DFT results

Calculations on AlCu₂ScSe₄ in I-42m, no. 121 (+1.5% (001) biaxial strain) with PBEsol (remark: without LO-TO splitting) yield an ω$_{max}$(Γ) of 340 1/cm.
With r²SCAN+rVV10, we obtain for In–Ge–Se glass (16 at.% In, 46 at.% Ge and 38 at.% Se) (remark: a learned potential made the glass; its conductivities tend to be high) a Cahill-Watson-Pohl minimum thermal conductivity at T = 300 K of 0.43 W/(m·K), a high-temperature minimum thermal conductivity (Cahill model) of 0.45 W/(m·K), a longitudinal sound speed c$_L$ of 3.34 km/s and a transverse sound velocity of 1.83 km/s.
With r²SCAN+SOC, we obtain for CsAu$_3$S$_2$ in #164 a Seebeck coefficient α at 900 K without doping of -266 μV/K.
Calculations on CuAu$_3$Ag$_2$In$_4$Sn$_2$ in #42 with r²SCAN+SOC (remark: doubtful) yield a D(E) averaged from about 0.4 eV below to about 0.4 eV above E$_F$ of 0.386 states/eV per atom.